Simulation summary

Au₃PS₄ (P4̄3m, cubic)
functional: GAM
heat of formation: 0.07 eV per atom

pyrope (Mg₃Al₂Si₃O₁₂)
functional: rVV10
heat of formation: -3.01 eV per atom
experiment: formation enthalpy -6286.5 kJ/mol (pyrope, 298 K, assessed for consistency with phase equilibria)

La2Te4O11 (C2/c)
functional: r²SCAN
heat of formation: -1.98 eV per atom
experiment: formation enthalpy -3116.5 kJ/mol (298.15 K, solution calorimetry)

CoNi3Cu (R3m)
functional: r²SCAN
heat of formation: 0.02 eV per atom

BaSc4Al5 (P4/mmm)
functional: r²SCAN
heat of formation: -0.36 eV per atom

Sr2SnH8 (C2/m)
functional: OFR2
remark: doubtful: it includes the strain energy of another functional's geometry
heat of formation: -0.17 eV per atom

MgY₂F₈ (C2/m, monoclinic)
functional: SevenNet-0 (machine-learned potential)
heat of formation: -3.90 eV per atom

cesium lithium sulfate (Pnma, orthorhombic)
functional: r²SCAN
heat of formation: -2.06 eV per atom

TiMoCu (P4/nmm, tetragonal)
functional: MS0
remark: doubtful: it includes the strain energy of another functional's geometry
heat of formation: -0.19 eV per atom

Y₃Zr₂N₄ (P3̄m1, trigonal)
functional: HSE
remark: doubtful: it includes the strain energy of another functional's geometry
heat of formation: -1.62 eV per atom

Ti2SiN4 (Fd-3m)
functional: r²SCAN
heat of formation: -1.40 eV per atom

LaAgTi₂O₆ (R32, rhombohedral)
functional: r²SCANh
heat of formation: -3.02 eV per atom

TiV₅W₄ (P4/mmm, tetragonal)
functional: r²SCAN
heat of formation: -0.04 eV per atom

KB₂AsO₆ (R3̄, rhombohedral)
functional: HSE
heat of formation: -2.03 eV per atom

Nb6Pt7 (R-3m)
functional: vdW-DF2
remark: doubtful: it includes the strain energy of another functional's geometry
heat of formation: -0.28 eV per atom

BiCo₂GaS₆ (P2₁/m, monoclinic)
functional: r²SCAN
heat of formation: -0.51 eV per atom

Ru₃Se₅F₂ (P2₁, monoclinic)
functional: r²SCAN+rVV10
heat of formation: -0.86 eV per atom

MgTi₃Ni₄ (R3̄m, rhombohedral)
functional: r²SCAN
heat of formation: -0.33 eV per atom

Cs₁₀Nb₂Pb₅Sn₄S₈ (Cm, monoclinic)
functional: r²SCAN+rVV10
heat of formation: -0.89 eV per atom

Pt6SnPb5 (R32)
functional: HSE
heat of formation: -0.43 eV per atom

Co₇Ag (Fmm2, orthorhombic)
functional: PET-OMat-S (machine-learned potential)
heat of formation: 0.20 eV per atom

Cs5AsP4Se12 (P42/m)
functional: r²SCAN+rVV10
heat of formation: -0.77 eV per atom

SrZnOTe (P6₃mc, hexagonal)
functional: vdW-DF2
heat of formation: -1.83 eV per atom

Th₂Mn₂C₃ (C2/m, monoclinic)
functional: r²SCAN
heat of formation: -0.27 eV per atom

LuV31C31H (Cm)
functional: r²SCAN
heat of formation: -0.53 eV per atom

Rh₂IrIn₃ (Cmmm, orthorhombic)
functional: r²SCAN
heat of formation: -0.39 eV per atom

LuCo₀.₇₅V₀.₂₅O₃ (Pnma, orthorhombic), random solid solution
functional: r²SCAN+U
heat of formation: -2.75 eV per atom

Ti4NbCN4 (R3m)
functional: GGA-PBEsol
heat of formation: -1.62 eV per atom

MnV₂O₄ (P1, triclinic)
functional: r²SCAN+U
heat of formation: -2.38 eV per atom

LuAM (P2₁/c, monoclinic)
functional: r²SCAN
heat of formation: -3.66 eV per atom

KLi₂Pu₂O₇ (C2/m, monoclinic)
functional: r²SCAN
heat of formation: -2.59 eV per atom

Nd₅Ir₂O₁₂ (C2/m, monoclinic)
functional: r²SCAN
heat of formation: -2.76 eV per atom